- TiPdCuSn intermetallic (F-43m): r²SCAN avg. Bader charge (Ti) 1.39 e, avg. Bader charge (Pd) -1.07 e, avg. Bader charge (Cu) -0.42 e, avg. Bader charge (Sn) 0.10 e
- In2BiSb (P-4m2): r2SCAN+rVV10 avg. Bader charge (In) 0.48 e, avg. Bader charge (Bi) -0.43 e, avg. Bader charge (Sb) -0.52 e